Formula & System & Method & Remark & Result \\
\hline
HfRu/α-Ga$_2$O$_3$(0001) contact & - & r²SCAN with HSE06 band edges & this method failed its lab check & electron barrier -0.21 eV; hole barrier 4.83 eV \\
Er dopant on the interfacial Ni site of the NiSi(010)/Si(001) contact & 1.69 x 10^14 cm^-2 & r²SCAN & another sort of site lies lower; a lone dopant may differ; an idealized interface; this method failed its lab check & electron barrier 0.34 eV; hole barrier 0.44 eV \\
ErSi/BAs(110) contact & - & r²SCAN with HSE06 band edges & this method failed a lab check: a barrier's change between two contacts on one III–V crystal; this method failed a lab check: a barrier's change between two nitrides or other such compounds on Si or Ge; 4f levels left out & electron barrier 1.45 eV; hole barrier 0.314 eV \\
ZrB$_2$/InP(100) contact & - & r²SCAN with HSE06 band edges & this method failed a lab check: a barrier's change between two contacts on one III–V crystal; this method failed a lab check: a barrier's change between two nitrides or other such compounds on Si or Ge & electron barrier 0.33 eV; hole barrier 1.00 eV \\
In(101)–ML WS$_2$ interface & - & r²SCAN+rVV10 with HSE06 band edges & this method failed a lab check: a barrier's change between two contacts, against spectra & electron barrier 0.306 eV; hole barrier 1.76 eV \\
ThN(111) (Fm$\bar{3}$m) on top of SiO$_2$(10$\bar{1}$0) (P3$_2$21) & - & r²SCAN+rVV10 with HSE06 band edges & this method failed a lab check: a barrier's change between two metals on one substrate & electron barrier 2.27 eV; hole barrier 5.59 eV \\
Pt(100) (Fm$\bar{3}$m) on top of Ga$_4$GeO$_8$(20$\bar{1}$) (C2/m) & - & r²SCAN+rVV10 with HSE06 band edges & this method failed a lab check: a barrier's change between two metals on one substrate & electron barrier -0.10 eV; hole barrier 4.35 eV \\
B$_{13}$C$_2$(01$\bar{1}$2) (R$\bar{3}$m) on top of MgGeP$_2$(100) (I$\bar{4}$2d) & - & r²SCAN+rVV10 with HSE06 band edges & this method failed a lab check: a barrier's change between two metals on one substrate & electron barrier 1.48 eV; hole barrier 0.61 eV \\
Al(100) (Fm$\bar{3}$m) on top of MgSb$_2$O$_6$(100) (P4$_2$/mnm) & - & r²SCAN+rVV10 with HSE06 band edges & this method failed a lab check: a barrier's change between two metals on one substrate & electron barrier -0.268 eV; hole barrier 3.54 eV \\
NiAl(110) (Pm$\bar{3}$m) on top of Ca$_3$AsN(100) (Pnma) & - & r²SCAN+rVV10 with HSE06 band edges & this method failed a lab check: a barrier's change between two metals on one substrate & electron barrier 1.27 eV; hole barrier 0.357 eV \\
interface between Sb(0001) and HfGeO$_4$(112) & - & r²SCAN+rVV10 with HSE06 band edges & - & electron barrier 3.01 eV \\
NiSi$_2$/InAs(100) contact & - & r²SCAN with HSE06 band edges & this method failed a lab check: a barrier's change between two contacts on one III–V crystal; this method failed a lab check: a barrier's change between two nitrides or other such compounds on Si or Ge & electron barrier -0.47 eV; hole barrier 0.72 eV \\